DFT results

compound, space group, functional, result
Na2Li8U11W2O44, "P-1, no. 2", r2SCAN shifted to the HSE06 gap with spin–orbit coupling, principal refractive index at 589 nm (37° from a) 2.08; principal refractive index at 589 nm (56° from a) 2.11; RI at 589 nm (vibration direction 22° from b) 2.14
C12H9ClN2O, "P-1, no. 2", r2SCAN+rVV10 shifted to the HSE06 gap, RI at 589 nm (vibration direction 34° from b) 1.53; principal refractive index at 589 nm (22° from a) 1.95; refractive index at 41° from [001] at a wavelength of 589 nm 2.22
Al2GeSe4, "Cccm, no. 66", r2SCAN shifted to the HSE06 gap, real part of the refractive index for E ∥ a at 589 nm 3.22; refractive index for 589 nm light polarised parallel to the b-axis 3.67; refractive index n in the crystallographic c direction at λ = 589 nm 3.57
HfMoO4, "C2/m, no. 12", r2SCAN+U shifted to the HSE06 gap, principal refractive index at 589 nm (10° from a) 2.25; RI at 589 nm (vibration direction 29° from b) 2.33; refractive index at 31° from [001] at a wavelength of 589 nm 2.55
UO2(SeO3), "P21/m, no. 11", r2SCAN+rVV10 shifted to the HSE06 gap, refractive index at 39° from [001] at a wavelength of 589 nm 1.94; principal refractive index at 589 nm (42° from a) 1.99; refractive index for 589 nm light polarised parallel to the b-axis 2.00
Sr8As5Cl, "I-4, no. 82", r2SCAN+rVV10 shifted to the HSE06 gap, refractive index perpendicular to the c axis at 589 nm 3.26; refractive index n in the crystallographic c direction at λ = 589 nm 3.48
KC4O3SF9, "P-1, no. 2", r2SCAN+rVV10 shifted to the HSE06 gap, refractive index at 589 nm normal to the ab plane 1.47; refractive index for 589 nm light polarised parallel to the b-axis 1.48; principal refractive index at 589 nm (3° from a) 1.50
LiPbCrCl6, "P-31c, no. 163", r2SCAN+U shifted to the HSE06 gap, refractive index perpendicular to the c axis at 589 nm 2.05; refractive index n in the crystallographic c direction at λ = 589 nm 2.08
CsBiGeI6, P312, r2SCAN+rVV10 shifted to the HSE06 gap, refractive index perpendicular to the c axis at 589 nm 2.49; refractive index n in the crystallographic c direction at λ = 589 nm 2.39
AgMgCo2F8, "Amm2, no. 38", r2SCAN+U shifted to the HSE06 gap, real part of the refractive index for E ∥ a at 589 nm 1.48; refractive index for 589 nm light polarised parallel to the b-axis 0.90; refractive index n in the crystallographic c direction at λ = 589 nm 1.42
Cs3NaU3S8, R-3m, r2SCAN+rVV10 shifted to the HSE06 gap, refractive index perpendicular to the c axis at 589 nm 2.84; refractive index n in the crystallographic c direction at λ = 589 nm 2.06
Y2MgPtO6, "P21/c, no. 14", r2SCAN shifted to the HSE06 gap, refractive index at 47° from [001] at a wavelength of 589 nm 2.15; principal refractive index at 589 nm (12° from a) 2.17; refractive index for 589 nm light polarised parallel to the b-axis 2.20
YIn2AlS6, "C2/c, no. 15", r2SCAN+rVV10 shifted to the HSE06 gap, refractive index at 19° from [001] at a wavelength of 589 nm 2.42; principal refractive index at 589 nm (41° from a) 2.50; refractive index for 589 nm light polarised parallel to the b-axis 2.52
C6H6CeNO8S, "P-1, no. 2", r2SCAN+rVV10 shifted to the HSE06 gap, principal refractive index at 589 nm (20° from a) 1.58; RI at 589 nm (vibration direction 7° from b) 1.75; refractive index at 17° from [001] at a wavelength of 589 nm 1.92
CaSnI4, "C2/m, no. 12", r2SCAN+rVV10 shifted to the HSE06 gap, principal refractive index at 589 nm (14° from a) 2.40; refractive index at 15° from [001] at a wavelength of 589 nm 2.49; refractive index for 589 nm light polarised parallel to the b-axis 2.49
RaZn(CO3)F2, "P63/m, no. 176", r2SCAN shifted to the HSE06 gap, refractive index perpendicular to the c axis at 589 nm 1.70; refractive index n in the crystallographic c direction at λ = 589 nm 1.60
RbNiRuCl6, "P312, no. 149", r2SCAN+U+rVV10 shifted to the HSE06 gap, refractive index perpendicular to the c axis at 589 nm 1.98; refractive index n in the crystallographic c direction at λ = 589 nm 1.85
Ca2LaSbO6, "Pc, no. 7", r2SCAN shifted to the HSE06 gap, refractive index n for 589 nm light polarised almost normal to the a–b plane 1.91; refractive index for 589 nm light polarised parallel to the b-axis 1.93; principal refractive index at 589 nm (7° from a) 1.93
Nb3Cl8, R-3m, r2SCAN+rVV10 shifted to the HSE06 gap, refractive index perpendicular to the c axis at 589 nm 2.62; refractive index n in the crystallographic c direction at λ = 589 nm 1.90
TlUH2Cl8, "P-1, no. 2", r2SCAN+rVV10 shifted to the HSE06 gap, principal refractive index at 589 nm (28° from a) 1.76; RI at 589 nm (vibration direction 31° from b) 1.79; refractive index at 5° from [001] at a wavelength of 589 nm 1.86
PtTiS4, "P2/m, no. 10", r2SCAN+rVV10 shifted to the HSE06 gap, refractive index for 589 nm light polarised parallel to the b-axis 2.50; refractive index at 42° from [001] at a wavelength of 589 nm 3.59; principal refractive index at 589 nm (41° from a) 3.74
Ba(SH)2, "P-3m1, no. 164", r2SCAN+rVV10 shifted to the HSE06 gap, refractive index perpendicular to the c axis at 589 nm 1.87; refractive index n in the crystallographic c direction at λ = 589 nm 1.80
Rb2HfBr5F, "I4mm, no. 107", r2SCAN+rVV10 shifted to the HSE06 gap, refractive index perpendicular to the c axis at 589 nm 1.86; refractive index n in the crystallographic c direction at λ = 589 nm 1.79
Ba2ThTiS6, "C2/m, no. 12", r2SCAN+rVV10 shifted to the HSE06 gap, refractive index n for 589 nm light polarised almost normal to the a–b plane 3.33; principal refractive index at 589 nm (6° from a) 3.44; refractive index for 589 nm light polarised parallel to the b-axis 3.53